First-principles data

Compound  Space group  Case  Method  Remark  Result
BiSb₃Se₄Te₂  Cm, no. 8  two-dimensional crystal, 3-layer slab  PET-MAD-S 1.6+D3(BJ) (machine-learned potential)  -  cleaving energy 0.3 J m-2
Hg₄MnSe₂Te₃  Imm2, no. 44  -  HISS  not the ground state  magnetization M 0.5 μ_B/atom
intermetallic Mg₈Pt₂Sn  C2/m, no. 12  -  r2SCAN  -  stiffness matrix element C46 0.0 GPa
YVOSe₂  C2/m, no. 12  ferromagnetic configuration  HSE06  -  highest spin magnetic moment among all atomic sites 1.906 Bohr magnetons